Calculated properties

According to r2SCAN, Cu1 Sc2 Se1 (Cmcm, #63) has a crystallographic density Dx of 5.05 g/cm^3, a decomposition energy ΔEd (compound minus competing phases) of 18 meV atom⁻¹, a crystal binding energy relative to isolated atoms of 4.65 eV/atom and an electronic DOS g(EF) of 0.53 per eV per atom.
At the r2SCAN level, Sc5 Se6 (C2/m, #12) shows a crystallographic density Dx of 4.84 g/cm^3, a decomposition energy ΔEd (compound minus competing phases) of -23 meV atom⁻¹, a crystal binding energy relative to isolated atoms of 5.15 eV/atom and an electronic DOS g(EF) of 0.48 per eV per atom.
At the PBEsol level, Fe3Pt12Al (P4/mmm) (remark: not the ground state) shows a crystallographic density Dx of 18.26 g/cm^3, a mean nearest-neighbour (NN) spacing of 2.723 Å, a lattice parameter a of 3.865 Å, a lattice constant c of 15.43 Å and a mean Fe-site bond distance (CN = 12) of 2.729 Å.
At the r2SCAN level, SrTi4(AsO4)6 (R-3) shows a crystallographic density Dx of 3.75 g/cm^3, a decomposition energy ΔEd (compound minus competing phases) of -9 meV atom⁻¹ and a crystal binding energy relative to isolated atoms of 5.19 eV/atom.
At the r2SCAN level, amorphous Fe74B15Co11 (remark: a learned potential made the glass) shows a dens. of 7.545 g/cm^3, an average coordination number Z of 12.28, a bond length (mean) of 2.498 Å and a ΔE_form of 0.046 eV/atom.
According to r2SCAN, B4 Mo1 Y1 (Pbam, #55) has a crystallographic density Dx of 5.96 g/cm^3, a decomposition energy ΔEd (compound minus competing phases) of -41 meV atom⁻¹ and a crystal binding energy relative to isolated atoms of 6.41 eV/atom.
According to r2SCAN+U+rVV10, Co1 O8 Sb1 Sr4 (Cmmm, #65) has a crystallographic density Dx of 5.61 g/cm^3 and a decomposition energy ΔEd (compound minus competing phases) of -15 meV atom⁻¹.
At the r2SCAN level, Al3 Pt1 V12 (Pmmm, #47) shows a crystallographic density Dx of 6.72 g/cm^3.